Calculated properties

When CsScO2 (R3m) is calculated with r2SCAN meta-GGA, the magnetic moment per formula unit is 0.00 μB.
When Sn3ZrV2C5 (P6_3/mmc, No. 194) is calculated with GGA-PBE, the total spin moment is 0.00 μB per formula unit.
We ran r2SCAN meta-GGA on Hf2Fe9Al8 (R-3m, No. 166) and found that its magnetic moment per formula unit is 0.00 μB.
When RbTaMoO6 (P1, No. 1) is calculated with r2SCAN meta-GGA, the magnetic moment per formula unit is 0.00 μB.
When FeF3 (P4/mbm, No. 127) is calculated with r2SCAN+U, the magnetic moment per formula unit is 0.00 μB.
When CaScFe4 (F-43m) is calculated with GGA-PBEsol (remark: another spin order may be lower), the magnetic moment per formula unit is 5.39 μB.
We ran r2SCAN meta-GGA on MgPdCu (Amm2, No. 38) and found that its total magnetic moment is 0.00 μB per formula unit.
We ran r2SCAN+rVV10 on Mn2SiSe4 (Pnma, No. 62) and found that its total spin moment is 0.00 μB/formula unit.
When TlPaNpO6 (Imma, No. 74) is calculated with r2SCAN meta-GGA, the net moment is 0.00 μB/formula unit.
When rutile SnO2 (P4_2/mnm, No. 136) is calculated with HSE06 hybrid DFT, the net magnetic moment is 0.00 μB/formula unit.
When Sr2FeSn2O7 (P-42_1m, No. 113) is calculated with r2SCAN meta-GGA, the total spin moment is 0.00 μB/formula unit.
When Ba3TeO6 (R-3, No. 148) is calculated with r2SCAN meta-GGA, the magnetic moment per formula unit is 0.00 μB.